{"compound": "Sc3NS2", "space_group": "Immm, #71", "method": "DFT (r2SCAN)", "formation energy per atom [eV per atom]": -2.0}
{"compound": "W2Mo2SiGe7", "space_group": "I4mm, #107", "method": "DFT (LDA)", "remark": "doubtful: it includes the strain energy of another functional's geometry", "formation energy per atom [eV per atom]": -0.2}